DFT results

crystal & symmetry & case & functional & thermoelectric power at 600 K and a carrier density of 1e+18 cm⁻³ [μV/K] & thermoelectric power at 600 K and a carrier density of 1e+19 cm⁻³ [μV/K] & thermoelectric power at 600 K and a carrier density of 1e+20 cm⁻³ [μV/K] & thermoelectric power at 600 K and a carrier density of 1e+21 cm⁻³ [μV/K] \\
\hline
Ag2PdCl4 & Cmce & electron transport & HSE06+SOC & -760 & -561 & -363 & -164 \\